Computed values

MgZnSn$_2$As$_4$ in I$\bar{4}$ by hybrid DFT (HSE06) => calculated E$_g$^dir 0.98 eV
hcp elemental cadmium by DFT (PBEsol) => magnetic moment 0.00 μ_B/atom
Hf$_2$Si (dihafnium silicide) in I4/mcm, (001) facet by DFT (r2SCAN) => surface energy γ 2.38 J/m^2
MnPt$_3$O$_8$ in R$\bar{3}$m, at 600 K by r²SCAN+rVV10 => κ$_{ph}$ 36 W/(m·K), isotopically pure κ$_{ph}$ 36 W/(m·K), κ$_L$ at 100 nm grain size 20 W/(m·K), phonon thermal diffusivity D$_{ph}$ 11 mm²/s, constant-volume volumetric heat capacity ρc_v 3.28 MJ/(m³ K), heat-capacity-weighted anharmonic linewidth (% of frequency) 0.65
Ba3Ca3As4P2 in R32 by hybrid DFT (HSE06) => cell volume per atom 30.7 Å³ per atom
Zr$_2$CoGe$_2$ in C2/m, (31$\bar{1}$) facet by DFT (r2SCAN) => surface energy γ 1.74 J/m^2
LaNiAl in P$\bar{6}$2m, +2.4% biaxial strain in the (0001) plane by DFT (r2SCAN) => mean density of states in a window of roughly ±0.2 eV centred on E$_F$ 0.778 states/eV per atom, energy relative to the unstrained structure 5.335 meV atom⁻¹, mean in-plane normal stress in the tension-positive convention 1.224 GPa
YNiAl$_6$ in P4/mmm by DFT (r2SCAN) => g(E$_F$) 0.18 per eV per atom
YTiO$_3$F in C2/m, (100) facet by DFT (r2SCAN) => surface ionization potential (IP) 7.76 eV
Tl$_3$LaO$_6$ in Ia$\bar{3}$ by DFT (r2SCAN) => modulus of elasticity in shear 28 GPa, Young's modulus 77 GPa
LiSi$_2$B in P4$_2$/nmc by DFT (r2SCAN) => heat of formation -0.16 eV/atom
Li6Ni2CuN3 in P-31m by r²SCAN+DMFT at 600 K with a fixed double counting, paramagnetic => energy gap from paramagnetic DMFT 0.0 eV, largest unscreened (instantaneous) local moment along one axis within DMFT 1.06 μB, largest long-lived local moment along one axis in paramagnetic DMFT 0.23 μB
AuAgCl$_6$ in P312, +3.38% shear strain between [0001] and [1-100] by DFT (PBEsol) => minimum optical phonon frequency ω$_{min}$ at the Γ point (imaginary modes negative) 38.68 cm⁻¹
In$_4$NP$_2$Bi in Pmm2 by DFT (r2SCAN) (remark: doubtful: differences from other cells or methods may come from unequal k-meshes, smearings or other settings) => minimum optical phonon frequency ω$_{min}$ at the Γ point (imaginary modes negative) 24.89 cm⁻¹
Sr$_2$AgCd$_2$V$_3$O$_{12}$ in I4$_1$/acd, temperature: 300 by Boltzmann equation in r²SCAN => average lattice thermal conductivity at 300 K from the Boltzmann transport equation with r2SCAN 1.14 W/(m·K), smallest principal value of the lattice thermal conductivity tensor at 300 K from the Boltzmann transport equation with r²SCAN 1.09 W/(m·K), max-to-min anisotropy ratio of the phonon thermal conductivity at 300 K from r²SCAN BTE calculations 1.13, mean fractional phonon linewidth ⟨Γ/ω⟩ at T = 300 K from r²SCAN 4.7 %, relative coherence contribution to the lattice thermal conductivity at 300 K (r2SCAN) 55 %
In$_3$SbS$_6$ in P2$_1$/m by r²SCAN+SOC => undoped electrical conductivity over relaxation time along the best-conducting direction at 900 K 0.00027 ×10¹⁸ per Ω m s, σ/τ (no doping, second principal direction, T = 900 K) 9.3e-05 ×10¹⁸ per Ω m s, undoped electrical conductivity over relaxation time along the third principal axis at 900 K 8.7e-05 ×10¹⁸ per Ω m s
In$_5$CN$_4$ in I4/m, +1.5% biaxial strain in the (110) plane by DFT (r2SCAN) => cell volume per atom 13.1 Å³ per atom
Na$_4$Pd(PO$_4$)$_2$ in C2/m by r²SCAN+SOC => r²SCAN bandgap including SOC 2.46 eV
Mg$_2$CoN$_2$ in C2/m by DFT (r2SCAN) => Néel transition temperature 211 K, mean-field ordering temperature 933 K, Weiss temperature θ$_W$ -838 K, magnon band width 176 meV, highest magnon speed 58 km s⁻¹, minimum magnon velocity v$_{min}$ 17 km s⁻¹
IrTeSe in Pnma, (301) facet by r²SCAN+rVV10 (remark: may be polar) => surface energy γ 0.86 J/m^2
TlSmS2 in R-3m by GW (G0W0 from r²SCAN) (remark: 4f levels left out) => calculated energy band gap 2.75 eV
ZrP$_2$S$_7$ in Fddd, at 600 K by r²SCAN+rVV10 => κ$_{ph}$ ∥ a 0.81 W/(m·K), κ$_L$,b 1.1 W/(m·K), c-axis lattice thermal conductivity 1.5 W/(m·K)
Be$_2$Sn$_2$AsP$_3$ in C2 by DFT (r2SCAN) => electron density-of-states effective mass 0.76 m_0, N$_c$ at 300 K 1.7e+19 cm⁻³, energy difference between the first and second conduction bands 0.05 eV, m$_h$* 0.34 m_0, DOS effective mass m*$_{DOS}$ (holes) 0.43 m_0, N$_v$ at 300 K 7.2e+18 cm⁻³
O-terminated diamond(100)–PdCu$_3$ interface by r²SCAN with HSE06 band edges (remark: this method failed its lab check) => n-SBH 3.29 eV, p-SBH 2.00 eV
BaNiRhP$_2$ in I$\bar{4}$m2 by DFT (r2SCAN) => ħω_p (intraband, unscreened) 4.56 eV, lowest unscreened intraband plasma energy over electric-field directions 3.00 eV, energy of the lowest plasmon mode 13.29 eV, negative of the ratio of the real to the imaginary part of the permittivity at 633 nm 0.04, solar absorptance at zero transmittance 48 %, visible light transmittance of a 10 nm film 51 %
zinc-blende mercury(II) selenide by r²SCAN with spin-orbit coupling => E$_{inv}$ (r2SCAN, negative for inverted bands) -0.75 eV
Y5Si2Bi in I4/mcm, neutral Si vacancy, Si-rich by DFT (r2SCAN) => E$_{form}$ 2.84 eV
YMnRuP$_2$ in I$\bar{4}$m2 by DFT (r2SCAN) => ħω_p 2.09 eV, Fermi velocity v$_F$ (rms) 2.09 ×10⁵ m/s, product of resistivity and mean free path 29.6 ×10⁻¹⁶ Ω m², plasma frequency along the direction where it is lowest 1.80 eV, maximum plasma frequency 2.57 eV, best-axis ρλ 20.3 ×10⁻¹⁶ Ω m²
BaSe(100) [Fm$\bar{3}$m] on TeO$_2$(101) [P4$_1$2$_1$2] by r²SCAN+rVV10 => ideal work of separation 0.66 J/m^2, shortest distance across the interface 2.69 Å, interface dipole potential -0.60 eV
Cs$_2$KNbPo$_4$ in I$\bar{4}$2m by r²SCAN+rVV10 => heat of formation -0.74 eV/atom
MnRu$_5$Al$_6$ in Cmmm by DFT (r2SCAN) (remark: metallic, and in good metals electrons carry most of the heat) => ratio of bulk modulus to shear modulus 1.63, longitudinal sound velocity 6.89 km s⁻¹, transverse wave speed c$_T$ 4.00 km s⁻¹, average sound velocity 4.44 km s⁻¹, Debye temperature 556 K, minimum lattice thermal conductivity 1.5 W/(m·K)
ZnSnAsP in Cc by DFT (r2SCAN) => calculated E$_g$^dir 0.76 eV, calculated electronic band gap E$_g$ with SOC included 0.71 eV